DFT results

| Compound | Symmetry | System | observed | Theory | Result |
|---|---|---|---|---|---|
| Cs₂MgSe₂ (cesium magnesium selenide) | Ibam | - | - | r²SCAN | formation energy -1.49 eV per atom |
| B2 SrCd | - | [001]–[110] shear strain: +1.12% | - | DFT-LDA | density of states within about 0.2 eV of the Fermi level 0.642 states/eV per atom; mean Fermi velocity 5.923 10⁵ m/s; energy relative to the unstrained cell 0.290 meV/atom; shear stress 0.287 GPa |
| Ag2GaBSe4 | I-4 | - | - | r2SCAN+rVV10 | lowest optical vibration at Γ 16 cm⁻¹; highest vibration at Γ, with the longitudinal shift 559 cm⁻¹ |
| molybdenum(II) chloride (MoCl₂) | C2/m | - | MoCl2 (Cmce): density = 3.714 g/cm³ | r2SCAN+U+rVV10 | density 3.61 g/cm³; energy above competing phases 153 meV/atom |
| PbHgF6 | R-3 | - | - | the Bethe-Salpeter equation (on r2SCAN's bands) | binding energy of the lowest singlet exciton by the Bethe-Salpeter equation 0.739 eV; height of the first bright exciton above the lowest singlet 651 meV |
| Th-Pd-Sn compound Th₂Pd₂Sn | Cmmm | - | - | GGA-PBEsol | formation energy -0.82 eV per atom |
| SnSi7 | P3m1 | - | - | DFT-LDA | density of states within about 0.2 eV of the Fermi level 0.105 states/eV per atom |
| BaSnH₃ (barium tin hydride) | C2/m | - | - | HSE | calculated least direct gap 1.05 eV; density 4.37 g/cm³ |